DFT results

## Fe2TiSi [Fm-3m], (110) surface
RPBE results
N adsorption energy (RPBE): -1.62 eV

## anti-ThCr2Si2-type La2BiO2, Cd_Bi, 1 in 5
HSE06 results
substitutional energy: 1.17 eV

## MgHgTe2 [I-42d]
r2SCAN+rVV10 results
elastic constant C11: 50.0 GPa
elastic constant C12: 35.3 GPa
elastic constant C13: 35.6 GPa
elastic constant C33: 51.8 GPa
elastic constant C44: 18.8 GPa
elastic constant C66: 18.5 GPa

## C12H10CuN6S2 [C2/c, no. 15]
r2SCAN+rVV10 results
distance to the convex hull: 204 meV per atom
cohesive energy Ec: 4.99 eV atom⁻¹
crystal density: 1.83 g cm⁻³

## SnGeS2 [Pmc2_1, no. 26]
r2SCAN+rVV10 and r2SCAN results
dimensionless Fröhlich coupling strength for electrons: 0.579
electron-polaron binding energy Eb: 18 meV
polaron-renormalized electron effective mass: 0.39 m0
Fröhlich polaron coupling constant for holes: 0.734
hole polaron stabilization energy: 23 meV
polaron effective mass mp* (holes): 0.62 m0

## SrGaH5 [Pnma]
r2SCAN results
incompressibility: 27 GPa

## Li2B6O9F2 [Cc, no. 9], V_O, site 4a at 0.25 0.31 0.57
HSE06 results
(2+/0) charge transition level above the VBM: 3.63 eV
(2+/0) charge transition level below the CBM: 4.48 eV

## Rb2PtTeSe [Imm2, no. 44]
r2SCAN+rVV10 results
distance to the convex hull: 16 meV per atom
cohesive energy Ec: 3.58 eV atom⁻¹
crystal density: 6.03 g cm⁻³
SOC-corrected formation energy: -0.964 eV atom⁻¹

## Ta6MnGa [Pm-3, no. 200]
r2SCAN results
formation energy per atom: -0.10 eV atom⁻¹

## cubic GeTe(100) with a cubic CoAl(100) overlayer
r2SCAN+rVV10 results
shortest interatomic distance across the interface: 2.26 Å
interface dipole (ID): -0.01 eV

## V4SiC3 [P6_3/mmc, no. 194]
r2SCAN results
density of electronic states at εF: 0.71 per eV per atom

## Fr2PdP2 [Cmcm, no. 63]
r2SCAN+rVV10 shifted to the HSE06 gap results
theoretical energy difference ΔE (absorption onset minus band gap): 0.67 eV
direct absorption edge (α = 10 μm⁻¹): 2.17 eV
589 nm absorption coefficient due to k-conserving transitions: 3.2 per μm
ideal solar cell efficiency η (thickness L = 0.5 μm, direct absorption): 13.2 %